{"formula": "OsAs₄", "sg": "P2₁/c", "xc": "HSE", "theoretical energy band gap [eV]": 0.51}
{"formula": "Au₆Th₃Ba₃Sb₈", "sg": "R3", "xc": "HSE", "theoretical energy band gap [eV]": 1.02}